{"formula": "AuTa₁₆Mo₇O₄₈", "sg": "P1̄, no. 2", "xc": "r2SCAN+U", "mean atomic volume [Å³/atom]": 12.0}
{"formula": "Be₂(BO₃)(OH)·H₂O", "sg": "P1, no. 1", "xc": "r2SCAN+rVV10", "E_above_hull [meV atom⁻¹]": 0.0, "crystal binding energy relative to isolated atoms [eV atom⁻¹]": 5.37, "calculated density [g cm⁻³]": 2.09, "experiment": "Be2(BO3)(OH)(H2O) (berborite, 1T, P3): density = 2.05 g/cm³ (calculated from X-ray cell)"}
{"formula": "Sc₂ZnAl₃(101̄0)", "sg": "P6₃/mmc, no. 194", "case": "film 4.6 angstroms in thickness", "xc": "r2SCAN", "average nearest-neighbor distance [Å]": 2.741, "film thickness (nucleus to nucleus) [Å]": 3.497, "min. internuclear distance [Å]": 2.558}
{"formula": "Fe₃V₂O₈", "sg": "P1̄, no. 2", "xc": "r2SCAN+U", "mean atomic volume [Å³/atom]": 10.4}
{"formula": "Sr₇Ag₈Be(AsO₄)₈", "sg": "P1, no. 1", "xc": "HSE06", "computed Eg [eV]": 3.22}
{"formula": "Y₃GaO₆", "sg": "Cmc2₁, no. 36", "xc": "r2SCAN", "upper-bound estimate of the polarization reversal barrier Eb [meV atom⁻¹]": 217, "polar double-well depth (upper bound) [meV atom⁻¹]": 217, "upper bound on the ideal switching field [MV/cm]": 204, "excess energy of the non-polar reference phase over the polar crystal [meV atom⁻¹]": 217}
{"formula": "ErPdAs₂", "sg": "P4/nmm, no. 129", "xc": "HSE06", "remark": "not the ground state", "computed Eg [eV]": 0.00}
{"formula": "CuTiTe₂", "sg": "P2₁/m, no. 11", "xc": "r2SCAN", "bulk modulus [GPa]": 54}
{"formula": "La₂Rh₃SnGe₄", "sg": "P4̄m2, no. 115", "xc": "r2SCAN", "maximum ρλ over the transport axes [×10⁻¹⁶ Ω m²]": 75.4}
{"formula": "NdScGe", "sg": "I4/mmm, no. 139", "xc": "r2SCAN", "calculated density [g cm⁻³]": 5.83, "energy above the lowest-energy combination of other phases [meV atom⁻¹]": -47, "density of states at the Fermi energy [per eV per atom]": 0.49}
{"formula": "amorphous Hf81Si10Zr9 oxide", "xc": "r2SCAN+rVV10", "remark": "a learned potential made the glass", "mass density (ρ) [g cm⁻³]": 8.509, "Young modulus [GPa]": 148.925, "average cation CN": 6.220, "mean bond length ⟨d⟩ [Å]": 2.082, "energy of formation ΔEf [eV atom⁻¹]": -3.644}
{"formula": "Al₅P₃Se₃", "sg": "Pmm2, no. 25", "case": "hole carriers", "xc": "r2SCAN+SOC", "Seebeck coefficient at 900 K and a carrier concentration of 1e+18 cm⁻³ [μV K⁻¹]": 655, "Seebeck coefficient at 900 K and a carrier concentration of 1e+19 cm⁻³ [μV K⁻¹]": 466, "Seebeck coefficient at 900 K and a carrier concentration of 1e+20 cm⁻³ [μV K⁻¹]": 268, "Seebeck coefficient at 900 K and a carrier concentration of 1e+21 cm⁻³ [μV K⁻¹]": 76}
{"formula": "Co₂TiSn", "sg": "P6₃/mmc, no. 194", "xc": "r2SCAN", "magnitude of the Co spin magnetic moment with spin-orbit coupling [Bohr magnetons]": 1.22, "magnitude of the Ti spin magnetic moment with spin-orbit coupling [Bohr magnetons]": 0.24, "total ms (with SOC) [μB per formula unit]": 2.00}
{"formula": "BaBi₂O₆", "sg": "P3̄1m, no. 162", "xc": "HSE06", "computed minimum direct energy gap [eV]": 2.85, "experiment": "optical gap = 2.6 eV (diffuse reflectance)"}
{"formula": "Fr₂CaZnI₆", "sg": "P3̄m1, no. 164", "xc": "r2SCAN+SOC", "remark": "doubtful", "hole effective mass mh* harmonically averaged over directions [mₑ]": 0.886}
{"formula": "SrMgZn", "sg": "P4/nmm, no. 129", "xc": "r2SCAN", "C11 [GPa]": 44.5, "C12 [GPa]": 25.0, "C13 [GPa]": 24.0, "C33 [GPa]": 38.1, "C44 [GPa]": 22.4, "C66 [GPa]": 24.5}
{"formula": "V₇Ga₂O₆", "sg": "C2/m, no. 12", "xc": "r2SCAN", "computed Eg [eV]": 0.00}
{"formula": "SrZn₄Ga₂", "sg": "Cmmm, no. 65", "xc": "r2SCAN", "ε″ (interband, 3 eV)": 15, "ε″ (interband, 5 eV)": 5.1}
{"formula": "Pd₁₄AlSn", "sg": "P4/mmm, no. 123", "xc": "r2SCAN", "average Bader volume of Pd [Å³]": 15.7, "average Bader volume of Al [Å³]": 7.2, "average Bader volume of Sn [Å³]": 14.4}
{"formula": "Rh₄Ir₃Zn", "sg": "C2/m, no. 12", "xc": "r2SCAN", "C11 [GPa]": 501, "C12 [GPa]": 212, "C13 [GPa]": 159, "C22 [GPa]": 460, "C23 [GPa]": 205, "C33 [GPa]": 501}
{"formula": "HfMo2 on 3C-SiC(110)", "xc": "r2SCAN", "interface energy per unit area [J/m²]": 1.84}
{"formula": "BaLaAuTeSe₂", "sg": "Cmcm, no. 63", "xc": "r2SCAN+SOC", "a-axis electrical conductivity per relaxation time σ/τ of the undoped material at 900 K [×10¹⁸ per Ω m s]": 0.0030, "intrinsic b-axis conductivity per unit relaxation time (σb/τ) at T = 900 K [×10¹⁸ per Ω m s]": 0.00045, "conductivity-to-relaxation-time ratio (undoped, c direction, 900 K) [×10¹⁸ per Ω m s]": 0.0012}
{"formula": "PtO₂/GaS bilayer", "xc": "r2SCAN+rVV10 with HSE06 band edges", "remark": "this method failed a lab check: barrier for holes", "VBM of GaS relative to PtO₂ [eV]": 1.35}
{"formula": "La₃CrWO₆S₃", "sg": "P6₃/m, no. 176", "xc": "r2SCAN", "net magnetization [Bohr magnetons per atom]": 0.00}